Computed values

r2SCAN+U gives Pu(HF2)F2 [Cmcm] a shortest H–F bond length of 1.10 Å and a shortest Pu–F bond length of 2.30 Å.
r2SCAN predicts that Fe2Al [P-3m1] has a calculated band gap Eg of 0.00 eV.
HSE06 gives Sr2CuAgP2 [P-6m2] a calculated band gap Eg of 0.65 eV.
r2SCAN predicts that LaNi4Zn [Cmmm] (remark: without LO-TO splitting) has a highest Γ-point phonon frequency of 276 cm-1.